formula & method & remark & C11 [GPa] & C12 [GPa] & C13 [GPa] & C33 [GPa] & C44 [GPa] & C66 [GPa] \\
\hline
antiferroelectric potassium cyanide & vdW-DF3-opt2 & in the model cell's axes, which needn't be the real crystal's & 29.7 & 3.1 & 22.9 & 44.0 & 2.5 & 4.2 \\